LaAgSe₂ [P2/m] by DFT (PBEsol) -> unit cell volume (Z = 2) 220.1 Å³, volume per atom 27.51 Å³
Mg2CdZn3Te6 [P3m1] by DFT (PBEsol) -> unit-cell volume (12 atoms) 293.7 Å³
BaCaMgP2 [Cmc21] by r2SCAN meta-GGA -> cell volume V 530.6 Å³, number of formula units Z 4
α-HAlO₂ by DFT (PBE) -> conventional cell volume (Z = 4) 121.5 Å³, volume per atom 7.595 Å³
GeSnS₄ [I4̄] by DFT (PBEsol) -> cell volume 305.6 Å³, number of formula units Z 2, volume per atom 25.46 Å³
AgCuAl₂Se₄ [I4̄] by r2SCAN meta-GGA -> conventional cell volume 368.3 Å³, number of formula units Z 2
Cs₄SnO₄ [C2/c] by DFT (PBE) -> unit cell volume 988.6 Å³, number of atoms in the cell 36
Mg₁₉CoO₂₀ [P4/mmm] by r2SCAN+U -> unit cell volume 372.4 Å³, number of formula units Z 1
CsTlTe [Pnma] by DFT (PBE) -> unit cell volume 547.0 Å³, number of formula units Z 4
VAu3 [P63/mmc] by DFT (PBEsol) (remark: not the ground state) -> volume of the conventional unit cell (Z = 2) 131.0 Å³
Mo2Co2NiSi4 [P3m1] by DFT (PBEsol) -> unit cell volume (9 atoms) 121.0 Å³
AuInTe₂ [P1] by HSE06+D3(BJ) -> cell volume 226.3 Å³, number of atoms in the cell 8, volume per atom 28.29 Å³
tetradymite-type Sb₂Te₂S [R3̄m] by r2SCAN meta-GGA -> unit cell volume (hexagonal axes) 468.0 Å³, number of formula units Z 3
LaPtSnSi [Cmcm] by PET-OMat-S (machine-learned potential) -> unit cell volume 363.8 Å³, number of formula units Z 4, volume per atom 22.74 Å³
Ba2ZnF6 [I4/mmm] by AM05 -> unit cell volume (Z = 2) 266.8 Å³
Ca₃ZrHf₂O₉ [P4/mmm] by SevenNet-0 (machine-learned potential) -> conventional cell volume 210.4 Å³, number of atoms in the cell 15
Ba₂CaPd₉ [R3̄m] by r2SCAN meta-GGA -> cell volume (hexagonal axes) 710.6 Å³, number of formula units Z 3, volume per atom 19.74 Å³
InBPAs [Pmm2] by DFT (PBEsol) -> unit cell volume (4 atoms) 74.79 Å³
SrPd₃In₂ [P6/mmm] by r2SCAN+rVV10 -> volume of the conventional unit cell (6 atoms) 124.9 Å³
Hf₃SnO₈ [P1] by HSEsol -> cell volume (Z = 1) 136.7 Å³
LiAg [P4/mmm] by PET-OMat-S (machine-learned potential) -> conventional cell volume 32.20 Å³, number of formula units Z 1, volume per atom 16.10 Å³
GeSn₂ [P3̄m1] by GFN1-xTB (tight binding) -> conventional cell volume 180.9 Å³, number of formula units Z 2, volume per atom 30.14 Å³
Au2O [Pn-3m] by r2SCAN meta-GGA -> cell volume V 106.0 Å³, number of formula units Z 2
ThCr2Si2-type SrPd₂Sb₂ by r2SCAN+rVV10 -> cell volume V 234.3 Å³, number of atoms in the cell 10, volume per atom 23.43 Å³
TiRuW₂N₄ [Amm2] by HSE06 hybrid DFT -> conventional cell volume 159.9 Å³, number of atoms in the cell 16
Zr2C [P-31m] by PET-OMat-S (machine-learned potential) -> unit cell volume 152.5 Å³, number of formula units Z 3
Cd3HgSSe3 [Amm2] by LAK -> unit-cell volume 476.0 Å³, number of formula units Z 2
PrNi₂B₂C [I4/mmm] by SevenNet-0 (machine-learned potential) -> unit-cell volume 138.6 Å³, number of atoms in the cell 12
BaLuAuTe₃ [Cmcm] by DFT (PBEsol) -> volume of the unit cell 720.2 Å³, number of atoms in the cell 24
ordered Hf₀.₂₅Zr₀.₇₅S₂ [Cmmm] by MACE-MPA-0 (machine-learned potential) (remark: doubtful: it relaxed to a cell whose proportions differ from the given one's by over 8%) -> volume of the unit cell (24 atoms) 489.5 Å³
In₁₂P₆As₃BiSb₂ [P1] by PET-OMat-S+D3(BJ) (machine-learned potential) -> volume of the conventional unit cell 690.7 Å³, number of formula units Z 1
Yb₆O₆SeS₂ [P3̄1m] by MACE-MPA-0 (machine-learned potential) (remark: doubtful: it relaxed to a cell whose proportions differ from the given one's by over 8%) -> volume of the conventional unit cell (Z = 1) 275.5 Å³, volume per atom 18.37 Å³